{"formula": "Ta2Co3Si", "sg": "P63/mmc", "xc": "r2SCAN", "G-modulus [GPa]": 135, "modulus of elasticity in tension [GPa]": 346, "Poisson ratio (ν)": 0.28, "ρ_calc [g/cm^3]": 12.6, "bulk modulus [GPa]": 265}
{"formula": "Lu (0001)/6H SiC (0001)B Schottky contact", "xc": "r²SCAN+rVV10 with HSE06 band edges", "remark": "this method failed a lab check: a barrier's change between two metals on one substrate", "n-SBH [eV]": 1.23, "p-SBH [eV]": 1.69}
{"formula": "Ba6RhIn", "sg": "C2/m", "xc": "r²SCAN+rVV10", "magnetic moment per atom [Bohr magnetons per atom]": 0.0}
{"formula": "Pt5Cu4", "sg": "P1", "case": "neutral Pt vacancy (site 5 of 5), 36-atom cell, Pt-rich", "xc": "MS0", "remark": "doubtful: it includes the strain energy of another functional's geometry", "E_f [eV]": 1.8}
{"formula": "BiAuO2", "sg": "R-3m", "xc": "r2SCAN", "average Bader volume per Bi atom [Å³]": 18.6, "average Bader volume per Au atom [Å³]": 28.0, "average Bader volume per O atom [Å³]": 13.5}
{"formula": "VW4Al", "sg": "C2/m", "xc": "r2SCAN", "DOS at EF with SOC [per eV per atom]": 0.42, "cohesive energy Ec including the spin-orbit interaction [eV per atom]": 6.51}
{"formula": "BiAl2S4", "sg": "P4/nnc", "case": "evaluated at temperature T = 300 K", "xc": "r2SCAN", "lattice thermal conductivity along the a axis within a single 100 nm grain [W/mK]": 2.0, "intragrain lattice thermal conductivity along b for a grain size of 100 nm [W/mK]": 2.0, "phonon thermal conductivity in the c direction inside one 100 nm grain [W/mK]": 5.3}
{"formula": "LiAgHg2Br6", "sg": "R-3", "xc": "r²SCAN+rVV10 shifted to the HSE06 gap", "real part of the refractive index at 589 nm with the electric field perpendicular to c": 2.35, "index of refraction along c at a wavelength of 589 nm": 1.96}
{"formula": "AuInTe2", "sg": "I-42m", "xc": "r²SCAN+rVV10", "volume [Å3/atom]": 33}
{"formula": "MoWN", "sg": "Pmmn", "xc": "r2SCAN", "formation energy from the elements [eV per atom]": -0.3}
{"formula": "Sm2RuGe2", "sg": "C2/m", "xc": "r2SCAN", "unscreened Drude ħω_p [eV]": 2.03, "lowest unscreened intraband plasma energy over electric-field directions [eV]": 1.79, "position of the lowest plasmon resonance [eV]": 15.80, "solar absorptivity of the opaque material [%]": 52, "daylight transmittance of a 10 nm film [%]": 30, "hyperbolic window width [eV]": 0.00}
{"formula": "TlCuF3", "sg": "I4/mcm", "case": "(1 0 0)-oriented surface, 11.9 Å thick", "xc": "SevenNet-l3i5 (machine-learned potential)", "γ_surf [J/m²]": 0.2}